{"compound": "Zn25Be2S26", "space_group": "Imm2", "method": "r²SCAN", "net moment per formula unit [μB]": 0.00}
{"compound": "cubic perovskite BaIrO3", "method": "vdW-DF3-opt2", "net moment per formula unit [μB]": 0.00}
{"compound": "D03-ordered CrFe3", "method": "GGA-PBE", "remark": "doubtful", "net moment per formula unit [μB]": 5.46}
{"compound": "Bi3SbBrCl3", "space_group": "C2/m", "method": "r²SCAN+rVV10", "net moment per formula unit [μB]": 0.00}
{"compound": "Ag3TiBr2F6", "space_group": "C2/m", "method": "r²SCAN", "net moment per formula unit [μB]": 0.87}
{"compound": "V5GaAl2", "space_group": "I4/mmm", "method": "r²SCAN", "net moment per formula unit [μB]": 0.00}
{"compound": "Li4TaO5", "space_group": "I4/m", "method": "r²SCAN", "net moment per formula unit [μB]": 1.0}
{"compound": "YInO3", "space_group": "R-3", "method": "r²SCAN", "net moment per formula unit [μB]": 0.00}
{"compound": "Li2(HF2)F", "space_group": "P-6m2", "method": "GGA-PBE", "net moment per formula unit [μB]": 0.00}
{"compound": "LaCrS3", "space_group": "Pnma", "method": "PBEsol+U", "remark": "other calculations of this phase find no net moment", "net moment per formula unit [μB]": 3.00}
{"compound": "BaBe4As3", "space_group": "P4/mmm", "method": "r²SCAN", "net moment per formula unit [μB]": 0.00}
{"compound": "La2Cu2Tl", "space_group": "Cmmm", "method": "GGA-PBE", "net moment per formula unit [μB]": 0.00}
{"compound": "cubic perovskite BaVO3", "method": "r²SCAN", "net moment per formula unit [μB]": 1.00}
{"compound": "Co4Al3Fe", "space_group": "Im-3m", "method": "r²SCAN", "net moment per formula unit [μB]": 5.00}
{"compound": "BiAlRuTe5", "space_group": "C2/m", "method": "r²SCAN+rVV10", "net moment per formula unit [μB]": 0.00}
{"compound": "calcium ferrite-type SrIn2O4", "method": "HSE", "net moment per formula unit [μB]": 0.00}
{"compound": "CePdAs", "space_group": "P6_3/mmc", "method": "WC", "net moment per formula unit [μB]": 0.99}
{"compound": "Mn3PtN", "space_group": "P-4m2", "method": "rSCAN", "net moment per formula unit [μB]": 0.00}
{"compound": "Cu2OF2", "space_group": "Fddd", "method": "r²SCAN+rVV10", "net moment per formula unit [μB]": 0.00}
{"compound": "Fe2CoNi", "space_group": "P4/mmm", "method": "revPBE", "net moment per formula unit [μB]": 7.81}
{"compound": "LiAlCr4S8", "space_group": "F-43m", "method": "r²SCAN", "net moment per formula unit [μB]": 0.00}
{"compound": "Ba2Sr3Bi3", "space_group": "P6_3/mcm", "method": "r²SCAN", "remark": "the magnetic order is undecided", "net moment per formula unit [μB]": 0.89}
{"compound": "CeIrGe3", "space_group": "I4mm", "method": "DFT-LDA", "net moment per formula unit [μB]": 0.38}
{"compound": "cubic MgO2", "method": "r²SCAN+U", "net moment per formula unit [μB]": 0.00}